Simulation summary

G0W0 with the Bethe-Salpeter equation (from r²SCAN) predicts that Y2O2(O2) in C2/m has a G0W0-BSE energy of the first direct exciton of 4.84 eV and a calculated exciton binding energy included in the optical gap of 1.82 eV.